Formula & Method & Film's extinction coefficient k at 193 nm & Film's refractive index n at 193 nm \\
\hline
M-type lutetium orthotantalate & r²SCAN with the gap of HSE06, with independent particles & 0.34 & 2.91 \\